Simulation summary

alpha-Ti (space group P63/mmc) was studied in DFT (r2SCAN), where its resistivity temperature coefficient α at 300 K equals 0.36 % per K, its ρ(77 K) equals 7.3 μΩ-cm, its electrical resistivity ρ at 300 K of a 8 nm wire oriented along the most favourable of the three axes equals 59 μΩ-cm, its current-weighted electron mean free path at 300 K equals 2.8 nm, its Drude lifetime τ_D at T = 300 K equals 6.8 fs and its electronic thermal conductivity from the Wiedemann–Franz law at 300 K equals 16 W m-1 K-1.
A neutral Rh interstitial in YRhBC (space group P4/nmm) (32-atom cell) was studied in DFT (PBEsol), where its density of states within about 0.4 eV of the Fermi energy equals 0.426 states/eV per atom.
Within hybrid DFT (HSE06), C14H12N2O2 (space group Pc) is found to have a computed E_g of 2.94 eV.
Within r2SCAN+U, the (010) surface plane of cadmium iron tin oxide (CdFe2SnO6) (space group Pbcm) is found to have a surface energy γ of 1.18 J/m2.
The Si_Zr-F_i associate in monoclinic ZrO2 was studied in DFT (r2SCAN) (remark: the host may rearrange around Si_Zr–F_i(0); Si_Zr–F_i can rearrange into a lower defect), where its acceptor level (0/-) above E_v equals 0.87 eV.
Within r2SCAN+U, NiCa2TeO6 (space group P21/c) (at 600 K) is found to have a frequency at which the normalised accumulated lattice thermal conductivity for 100 nm crystallites reaches 50% of 85 cm-1 and a frequency at which the normalised accumulated lattice thermal conductivity for 100 nm crystallites reaches 90% of 216 cm-1.
sodium neptunium fluoride (NaNpF6) (space group Fm-3m) was studied in r2SCAN+U, where its Np-projected spin moment magnitude from a calculation with spin-orbit coupling equals 1.66 μ_B and its net spin magnetic moment including spin–orbit interaction equals 1.88 μB per formula unit.
Zr2Rh (space group I4/mmm) was studied in DFT (PBEsol), where its cell volume per atom equals 18.7 Å3/atom.
Within r2SCAN+rVV10, lithium thallium iodide (LiTlI4) (space group I-4) is found to have a cell volume per atom of 39.9 Å3/atom.
RhIrAl2 (space group P4/mmm) was studied in the RPA on formation and cohesion (on r2SCAN's orbitals), where its energy of formation from the elements within the RPA equals -1.05 eV atom⁻¹ and its RPA cohesive energy equals 5.89 eV atom⁻¹.
Cd2Zn3Se2Te3 (space group R3m) was studied in DFT (PBEsol), where its lowest Γ-point phonon frequency excluding acoustic modes (imaginary reported as negative) equals 22.51 cm-1, its average κ_L at 300 K equals 3.314 W m-1 K-1, its in-plane (⊥ c) lattice thermal conductivity at 300 K equals 3.780 W m-1 K-1 and its lattice thermal conductivity (κ_xx + κ_yy + κ_zz)/3 at 300 K with one isotope per element equals 3.368 W m-1 K-1.
LaPd4CuGa2 (space group R-3m) was studied in DFT (r2SCAN), where its free-carrier plasma energy without interband screening equals 4.82 eV, its minimum unscreened plasma energy over polarizations equals 3.84 eV, its lowest-energy plasmon equals 12.08 eV, its plasmonic quality factor −ε_1/ε_2 at 633 nm equals 0.74, its fraction of incident sunlight absorbed by an opaque specimen equals 33 % and its luminous transmittance of a 10 nm thick film equals 36 %.